## GdAgTe<sub>2</sub> [P-42<sub>1</sub>m]
r²SCAN results
phonon mean free path at 50% cumulative lattice thermal conductivity at 300 K (BTE, r2SCAN): 24.6 nm
relative weight of four-phonon processes in the scattering of heat-conducting phonons at 300 K (r2SCAN Boltzmann transport): 11.8 %

## V<sub>2</sub>SiO<sub>5</sub> [I4<sub>1</sub>/amd]
r²SCAN results
phonon mean free path at 50% cumulative lattice thermal conductivity at 300 K (BTE, r2SCAN): 12.0 nm
relative weight of four-phonon processes in the scattering of heat-conducting phonons at 300 K (r2SCAN Boltzmann transport): 6.6 %

## Cr<sub>4</sub>SiSe<sub>8</sub> [F-43m]
r²SCAN results
phonon mean free path at 50% cumulative lattice thermal conductivity at 300 K (BTE, r2SCAN): 139.7 nm
relative weight of four-phonon processes in the scattering of heat-conducting phonons at 300 K (r2SCAN Boltzmann transport): 3.8 %

## BiSb3Te6 [R3m]
r2SCAN+rVV10 results
phonon mean free path at 50% cumulative lattice thermal conductivity at 300 K (BTE, r2SCAN): 15.1 nm
average lattice thermal conductivity κ<sub>L</sub> at 300 K without isotope scattering (Boltzmann transport equation, r2SCAN): 1.26 W/m-K
relative weight of four-phonon processes in the scattering of heat-conducting phonons at 300 K (r2SCAN Boltzmann transport): 8.0 %

## Y<sub>6</sub>IrO<sub>12</sub> [R-3]
r²SCAN results
phonon mean free path at 50% cumulative lattice thermal conductivity at 300 K (BTE, r2SCAN): 45.7 nm
relative weight of four-phonon processes in the scattering of heat-conducting phonons at 300 K (r2SCAN Boltzmann transport): 7.0 %